Q: What does r²SCAN+rVV10 give for InBiSe3 (R3m)?
A: The formation energy is -0.55 eV atom⁻¹.

Q: What does HSE06 with spin–orbit coupling give for electrons in InSbSe3 (Cmc21)?
A: The S at carrier concentration 1e+18 cm⁻³ and T = 300 K is -333 μV/K, the S at carrier concentration 1e+19 cm⁻³ and T = 300 K is -161 μV/K and the S at carrier concentration 1e+20 cm⁻³ and T = 300 K is -62 μV/K.